{"formula": "tetragonal As2O5", "case": "interstitial H atom (H_i), μi fixed by the host's decomposition phases", "xc": "r²SCAN with HSE06 band edges", "remark": "further charges may be stable", "defect formation enthalpy with the Fermi energy at midgap [eV]": 0.07}
{"formula": "BiKP2S6", "sg": "P2_1", "case": "p-type carriers", "xc": "r²SCAN + spin-orbit coupling", "peak thermoelectric power factor per relaxation time at 300 K [×10¹⁰ W/(m K² s)]": 5.6, "peak thermoelectric power factor per relaxation time at 600 K [×10¹⁰ W/(m K² s)]": 8.7, "peak thermoelectric power factor per relaxation time at 900 K [×10¹⁰ W/(m K² s)]": 10}